Computed values

r²SCAN gives Sr2Zn2Ga (space group C2/m) an elastic constant C46 of 1.4 GPa.